DFT results

Q: What does MACE-MPA-0 (machine-learned potential) give for SnTi2 (I4/mmm, No. 139)?
A: The volume of the conventional unit cell (Z = 2) is 109.9 Å³ and the volume per atom is 18.32 Å³.

Task: estimate the r2SCAN meta-GGA result for CsSbTe2 (R3m, No. 160).
Answer: unit cell volume (hexagonal axes, 12 atoms) 479.2 Å³

Q: What does r2SCAN+rVV10 give for C14H12F2MgO6 (P21/c, No. 14)?
A: The unit cell volume is 683.2 Å³, the number of atoms in the cell is 70 and the volume per atom is 9.760 Å³.

Task: estimate the AM05 result for L21 AlNi2Ta.
Answer: volume of the conventional unit cell (Z = 4) 206.9 Å³

Q: What does r2SCAN meta-GGA give for Sr2ErRh2 (Immm)?
A: The cell volume (Z = 2) is 264.6 Å³.

Q: What does PET-OMAD-S (machine-learned potential) give for Hf3ZrN4 (P-6m2)?
A: The cell volume is 91.50 Å³, the number of atoms in the cell is 8 and the volume per atom is 11.44 Å³.

Task: estimate the r2SCAN meta-GGA result for Br4SbSc4Se (P2/m, No. 10).
Answer: unit cell volume (Z = 1) 264.5 Å³

Q: What does PET-OMAD-S (machine-learned potential) give for GeSb2Se2Te2 (I-4m2, No. 119)?
A: The volume of the unit cell is 382.6 Å³, the number of formula units Z is 2 and the volume per atom is 27.33 Å³.

Q: What does r2SCAN meta-GGA give for Sc14YZr (P4/mmm, No. 123)?
A: The cell volume is 405.9 Å³ and the number of atoms in the cell is 16.

Q: What does DFT (PBE) give for Ge4HfNiZr (Cmcm, No. 63)?
A: The unit cell volume (28 atoms) is 478.8 Å³.

Task: estimate the DFT (PBEsol) result for C2NbSi (P63mc, No. 186).
Answer: volume of the unit cell 97.14 Å³ and number of formula units Z 2

Q: What does PBE+rVV10L give for Y3InN4 (Pm-3m)?
A: The conventional cell volume is 114.4 Å³ and the number of atoms in the cell is 8.

Q: What does PET-MAD-S 1.6 (machine-learned potential) give for CaGa4Zn2 (I4/mmm, No. 139)?
A: The volume of the unit cell (Z = 2) is 257.7 Å³.

Task: estimate the r2SCAN meta-GGA result for CdCl6InLi (P-31c, No. 163).
Answer: volume of the unit cell (18 atoms) 413.1 Å³

Task: estimate the revPBE result for ordered Mg0.25Cd0.75S0.5Se0.5 (P3m1, No. 156).
Answer: unit cell volume 222.4 Å³ and number of atoms in the cell 8

Q: What does SevenNet-l3i5 (machine-learned potential) give for AsGa3N3Sb (P3m1, No. 156) (remark: doubtful: it relaxed to a cell whose proportions differ from the given one's by over 8%)?
A: The unit cell volume is 142.7 Å³ and the number of atoms in the cell is 8.